Calculated properties

Task: estimate the r2SCAN+rVV10 result for Sr7W4O19 (space group C2/m).
Answer: volume 13 Å^3/atom